crystal & space group & system & theory & remark & result \\
\hline
Ni2 Si1 Zn3 & Fd$\bar{3}$m, no. 227 & - & DFT (r2SCAN) & - & plasma energy 4.85 eV; √⟨v_F²⟩ 6.12 ×10⁵ m/s; ρ$_0$ × λ 13.2 ×10⁻¹⁶ Ω m² \\
C1 Cl2 Eu2 N2 & C2/m, no. 12 & - & DFT (r2SCAN) & - & 1D u$_{rms}$(Eu) at 0 K 0.038 angstrom; 1D u$_{rms}$(C) at 0 K 0.058 angstrom; 1D u$_{rms}$(N) at 0 K 0.064 angstrom; 1D u$_{rms}$(Cl) at 0 K 0.059 angstrom \\
C11H6O4 & P-1 & - & r²SCAN+rVV10 shifted to the HSE06 gap & - & photon energy hν at the 1 per micron onset of direct absorption 3.87 eV; calculated E$_{onset}$ − E$_g$ 0.03 eV; photon energy hν at the 10 per micron onset of direct absorption 3.88 eV; direct contribution to the absorption coefficient at 589 nm 0.00 per μm; photovoltaic efficiency limit of a 0.5 μm film from direct optical transitions 0.1 % \\
Sr2Au2In3 & C2/m & - & DFT (r2SCAN) & - & L* 84; redness (a*) -1; CIELAB b* (+ yellow, − blue) 3; metric chroma C*$_{ab}$ 3 \\
kappa-phase Hf$_9$Mo$_4$S & - & - & DFT (r2SCAN) & metallic, and in good metals electrons carry most of the heat & speed of sound (longitudinal) 3.90 km/s; sound velocity v$_T$ (shear mode) 1.67 km/s; average sound velocity 1.89 km/s; Debye temp. 208 K; minimum lattice thermal conductivity κ$_{min}$ 0.55 W/(m K) \\
Co1 Ru1 Te4 & P2$_1$/c, no. 14 & - & hybrid DFT (HSE06) & - & calculated electronic band gap 0.00 eV \\
Pt8 Zr1 & I4/mmm, no. 139 & - & v2-sregTM & - & electronic DOS in a window of about ±0.2 eV centered on the Fermi energy 0.922 states/eV per atom \\
Cd4SeS3 & Pmn21 & - & r²SCAN+rVV10 & - & electron density-of-states effective mass 0.14 m_0; effective density of states at the conduction band edge at 300 K 1.4e+18 per cm³; CB1–CB2 separation 1.49 eV; hole mass 1.2 m_0; density-of-states mass m$_d$* for holes 1.7 m_0; valence band effective density of states N$_v$ at 300 K 5.4e+19 per cm³ \\
Li1 P1 Se4 Zn1 & I$\bar{4}$, no. 82 & on the lattice of LiZnPS4 & EV93 & - & calculated direct band gap 2.263 eV \\
Ca8 Cu2 In1 & C2/m, no. 12 & - & DFT (r2SCAN) & elastically unstable & elastic constant C$_{46}$ 3.0 GPa \\
Ni2 O5 Zn1 & Pmmn, no. 59 & - & r²SCAN+U+rVV10 & - & Zn 3d orbital occupancy per atom 9.9; DOS-weighted average of E − E$_F$ over occupied Zn 3d states -6.03 eV; Ni 3d orbital occupancy per atom 8.1; DOS-weighted average of E − E$_F$ over occupied Ni 3d states -3.57 eV; O 2p orbital occupancy per atom 4.8; DOS-weighted average of E − E$_F$ over occupied O 2p states -4.24 eV \\
Se3 Si1 Sn1 & C2/m, no. 12 & - & r²SCAN+rVV10 & - & mass density 4.81 g/cm^3; energy relative to the most stable decomposition products 64 meV atom⁻¹; cohesive energy E$_c$ 3.71 eV/atom \\